formula  space group  system  theory  result
GeSiB38As38  P3  -  HSE06  density 5.20 g/cm3; energy relative to the most stable decomposition products 39 meV/atom
Pb₂₄O₄₈H  Pm  NSP calculation  r²SCAN  density 9.34 g/cm3; cohesive energy 3.81 eV per atom; density of states at the Fermi level 0.022 per eV per atom